Computed values

Compound & Space group & System & Functional & Remark & Result & observed \\
\hline
corundum (aluminum oxide) & - & Ge$_{\mathrm{Al}}$–La$_{\mathrm{Al}}$ & hybrid DFT (HSE06) & some electrons of Ge_Al–La_Al(-3) may be the host's own & metastable transition level above valence band (-2/-3) 7.36 eV; metastable transition level below conduction band (-2/-3) 0.75 eV & - \\
Na$_{3}$MoO$_{3}$N & Pmn2$_{1}$ & - & DFT (r2SCAN) & - & energy above hull 0.0 meV/atom; cohesive energy 4.49 eV/atom; density 3.00 g/cm³ & - \\
Cs4KPu3O12 & I4/m & - & r2SCAN+U & - & energy above hull 2 meV/atom; density 6.99 g/cm³ & - \\
tetragonal WO3 & P4/ncc & +1% biaxial strain in the (001) plane & DFT-PBEsol & - & calculated band gap 0.79 eV & unstrained WO3 (phase not stated): band gap = 2.8 eV (orthorhombic) \\